DFT results

In2Y2Ca [P4/mbm] by r2SCAN meta-GGA => g(E_F) 0.55 per eV per atom
K3AgMg4(AsO4)2(PO4)2·4H2O [P1] by derived from HSE06, and from the study of self-trapping (r2SCAN, with the carrier's self-interaction removed), with any spin-orbit correction => calculated bandgap with any SOC correction, minus the depth of the hole polaron level 1.98 eV
Mg2Pd3O8 [C2/m] by r2SCAN meta-GGA => elastic modulus c11 173 GPa, elastic modulus c12 70.1 GPa, elastic modulus c13 119 GPa, elastic modulus c22 276 GPa, elastic modulus c23 98.5 GPa, elastic modulus c33 254 GPa
B3AsO6 [C2], at T = 300 K by r2SCAN meta-GGA => lattice thermal conductivity 3.6 W/m·K, isotopically pure lattice thermal conductivity 3.7 W/m·K, lattice thermal conductivity of a polycrystal with 100 nm grains 3.0 W/m·K, lattice contribution to the thermal diffusivity 1.7 mm²/s, ρc_v 2.13 MJ/(m³ K), anharmonic phonon linewidth as a percentage of phonon frequency (weighted by heat capacity) 6.7